lithium tantalum oxide (LiTaO<sub>3</sub>) (space group Pnma, orthorhombic), nitrogen-on-oxygen substitution, Wyckoff position 8d at (0.2, 0.6, 0.71), chemical potential limit that minimizes the defect formation energy / r2SCAN with HSE06 band edges / formation energy with Fermi level in mid gap 2.16 eV
Be2PN3 (space group Cmc21), Sc on Be's site, in the growth that favours it most / r2SCAN with HSE06 band edges (remark: further charges may be stable) / formation energy with Fermi level in mid gap 3.18 eV
double perovskite La<sub>2</sub>MgO<sub>6</sub>Ti, hydrogen at an interstitial site, at the defect's most favorable μ limit / r2SCAN with HSE06 band edges (remark: further charges may be stable) / formation energy with Fermi level in mid gap 0.95 eV
Cu2Al2TeS3 (space group C2), N on S's site, site 2b at 0 0.77 0.5, in the growth that favours it most / r2SCAN with HSE06 band edges / formation energy with Fermi level in mid gap 1.86 eV
As<sub>4</sub>Se<sub>8</sub>Si (space group F-43m, cubic), neodymium-on-arsenic substitution, at the defect's most favorable μ limit / r2SCAN+rVV10 with HSE06 band edges / formation energy with Fermi level in mid gap 0.71 eV
Al<sub>2</sub>Cu<sub>2</sub>S<sub>3</sub>Se (space group C2, monoclinic), missing aluminum atom, at the defect's most favorable μ limit / r2SCAN with HSE06 band edges (remark: further charges may be stable) / formation energy with Fermi level in mid gap 1.33 eV
La<sub>2</sub>O<sub>7</sub>Si<sub>2</sub> (space group P1, triclinic), samarium-on-lanthanum substitution, under growth conditions most conducive to the defect, on the 1a site at (0.06, 0.53, 0.48) / r2SCAN with HSE06 band edges / formation energy with Fermi level in mid gap 0.02 eV
strontium lanthanum gallium oxide (SrLaGaO<sub>4</sub>) (space group I4mm, tetragonal), zirconium-on-lanthanum substitution, at the defect's most favorable μ limit / r2SCAN with HSE06 band edges (remark: further charges may be stable) / formation energy with Fermi level in mid gap 1.21 eV